Cu2ZnOsO6 [C2/c] by r2SCAN+U -> energy above hull 81 meV/atom, density 7.06 g/cm³, formation energy with spin-orbit coupling -1.064 eV/atom
Cu2InBSe4 [I-4] by r2SCAN -> electron Frohlich coupling 0.180, electron polaron binding 4.8 meV, electron polaron mass 0.12 m_e, hole Frohlich coupling 0.521, hole polaron binding 14 meV, hole polaron mass 1.0 m_e
Pt$_{4}$AuCu [P4/mmm] by PET-MAD-S 1.6 (machine-learned potential) -> bulk modulus 199 GPa
Ag$_{2}$ZnGeSe$_{4}$ [I$\bar{4}$], missing Zn atom by r2SCAN with HSE06 band edges (remark: further charges may be stable) -> transition level above valence band (0/-2) 0.31 eV, transition level below conduction band (0/-2) 0.95 eV
K$_{2}$PbCuF$_{8}$ [P$\bar{1}$] by r2SCAN -> energy above hull 56 meV/atom, cohesive energy 3.66 eV/atom, density 4.06 g/cm³, formation energy with spin-orbit coupling -2.348 eV/atom
FrRb$_{2}$Ga$_{9}$ [I$\bar{4}$m2] by HSE06 -> theoretical least direct gap 0.74 eV, theoretical band gap with spin-orbit coupling 0.46 eV, theoretical least direct gap with spin-orbit coupling 0.73 eV
GaAl2N3 [Cm] by r2SCAN -> elastic constant (C11) 372 GPa, elastic constant (C12) 111 GPa, elastic constant (C13) 125 GPa, elastic constant (C22) 393 GPa, elastic constant (C23) 128 GPa, elastic constant (C33) 370 GPa
Sc4Ni2Pt [R-3m] by r2SCAN -> electrons per atom (filled shells, Sc 3d) 1.9, band centre from the Fermi level (filled shells, Sc 3d) -2.07 eV, electrons per atom (filled shells, Ni 3d) 8.9, band centre from the Fermi level (filled shells, Ni 3d) -2.18 eV, electrons per atom (filled shells, Pt 5d) 8.9, band centre from the Fermi level (filled shells, Pt 5d) -4.22 eV